Calculated properties

| Compound | Symmetry | Case | Method | Frequency of the lowest Γ-point optical mode (negative values denote imaginary frequencies) [1/cm] |
|---|---|---|---|---|
| Ta2Co | I4/mcm | -3% (001) biaxial strain, out-of-plane dimension fixed | PET-OMAD-S (machine-learned potential) | 113.1 |
| Al4AsSe3 | I4/mmm | lattice fixed to that of Al4AsS3 | DFT-r2SCAN | 94.36 |
| SrNb2Ir2 | I4/mmm | - | DFT-PBEsol | 118.6 |
| CsRbGeCl4 | I4mm | uniaxial [110] strain of +2%, laterally clamped | DFT-HSE06 | -135.3 |